| formula | symmetry | functional | result |
|---|---|---|---|
| orthorhombic HfVCo7 | Cmme | PBE | cell volume V (36 atoms) 435.6 Å³; volume per atom 12.10 Å³ |
| hexagonal InGa3N4 | P-6m2 | PBE | cell volume V 101.2 Å³; number of formula units Z 1 |
| orthorhombic Pb3Sn2SeTe4 | Imm2 | r²SCAN | cell volume V (20 atoms) 661.9 Å³; volume per atom 33.10 Å³ |
| orthorhombic Sc2BeSi3 | Fmmm | r²SCAN | cell volume V (Z = 8) 751.2 Å³ |
| β-MoSi2 | P6222 | PBEsol | cell volume V (9 atoms) 119.4 Å³ |
| trigonal Ba2Pd4InSn | P-3m1 | r²SCAN | cell volume V (8 atoms) 208.1 Å³ |
| cubic Lu2IrIn | Fm-3m | r²SCAN | cell volume V 339.8 Å³; number of atoms in the cell 16; volume per atom 21.24 Å³ |
| tetragonal MgLaZn2Ga | I-4m2 | LDA | cell volume V (Z = 2) 198.4 Å³ |
| trigonal MgZn2SeTe2 | P3m1 | revPBE+D3 | cell volume V 170.8 Å³; number of atoms in the cell 6 |
| tetragonal Rh2PtSn | P4/mmm | PET-OMat-S (machine-learned potential) | cell volume V 63.49 Å³; number of formula units Z 1 |
| B2 ScCu | Pm-3m | PBEsol | cell volume V (2 atoms) 33.03 Å³ |
| triclinic Cu2InBTe2Se2 | P1 | HSE06 | cell volume V (Z = 1) 186.6 Å³ |
| hexagonal Ru2Co3Cu5 | P-6m2 | PET-OMat-S (machine-learned potential) | cell volume V 120.2 Å³; number of formula units Z 1 |
| CaV2O4 | Pnma | r²SCAN | cell volume V (28 atoms) 294.0 Å³; volume per atom 10.50 Å³ |
| tetragonal VCu | P4/mmm | r²SCAN | cell volume V (Z = 1) 24.55 Å³; volume per atom 12.28 Å³ |
| orthorhombic Bi4S3O4 | Amm2 | r²SCAN | cell volume V (Z = 2) 411.7 Å³ |
| tetragonal Pb3Si7 | I-4m2 | PBEsol | cell volume V 503.9 Å³; number of atoms in the cell 20; volume per atom 25.20 Å³ |
| orthorhombic Pb4PtIr3O14 | Pmna | r²SCAN | cell volume V 545.6 Å³; number of atoms in the cell 44 |
| monoclinic K2PaTe3 | C2/m | r²SCAN+rVV10 | cell volume V 907.0 Å³; number of formula units Z 4 |
| Rh5AuGa4 | P4/mmm | PBEsol | cell volume V (Z = 1) 138.2 Å³ |
| monoclinic In4Al2N3As3 | Cm | SevenNet-l3i5 (machine-learned potential) | cell volume V (Z = 2) 475.5 Å³ |
| tetragonal Rh2RuO6 | P42/mnm | PBEsol | cell volume V 184.7 Å³; number of atoms in the cell 18 |
| β-brass (CuZn) | - | PET-OMat-S (machine-learned potential) | cell volume V 25.92 Å³; number of formula units Z 1 |
| orthorhombic La3IrO | Pnma | r²SCAN | cell volume V 482.4 Å³; number of formula units Z 4; volume per atom 24.12 Å³ |